DFT results

compound & space group & functional & c$_{44}$ [GPa] & Poisson's ratio (Voigt–Reuss–Hill average) & longitudinal wave speed c$_L$ in a polycrystal [km s⁻¹] & transverse elastic wave velocity in the polycrystal [km s⁻¹] & Debye temperature from elastic wave velocities [K] \\
\hline
Rb2CdZnAs2 & P-6m2 & GGA-PBEsol & 13.01 & 0.246 & 3.453 & 2.005 & 213.2 \\
tetragonal ordered TaPtAl$_{0.5}$In$_{0.5}$ & P$\bar{4}$m2, #115 & SevenNet-l3i5 (machine-learned potential) & 19.77 & 0.422 & 3.888 & 1.432 & 179.2 \\
rhombohedral Be$_3$HgS$_7$Zn$_3$ & R3m, #160 & PET-OMat-S (machine-learned potential) & 33.82 & 0.284 & 5.379 & 2.956 & 371.1 \\
tetragonal Al$_3$Sc$_5$ & I4/mcm, #140 & PET-OMat-S (machine-learned potential) & 19.00 & 0.289 & 6.032 & 3.284 & 393.2 \\
tetragonal ordered LaIrGe$_{0.5}$Si$_{0.5}$ & P4mm, #99 & GGA-PBEsol & 29.97 & 0.253 & 3.704 & 2.131 & 255.6 \\
tetragonal Ag$_8$Ni & I4/mmm, #139 & MACE-MPA-0 (machine-learned potential) & 46.02 & 0.352 & 3.588 & 1.716 & 222.5 \\
cubic NiSi$_2$ & Fm$\bar{3}$m, #225 & GGA-PBEsol & 74.44 & 0.353 & 6.857 & 3.267 & 463.9 \\
tetragonal CuRh$_4$Sb$_3$Sr$_2$ & P$\bar{4}$m2, #115 & SevenNet-l3i5 (machine-learned potential) & 28.18 & 0.394 & 3.893 & 1.628 & 197.5 \\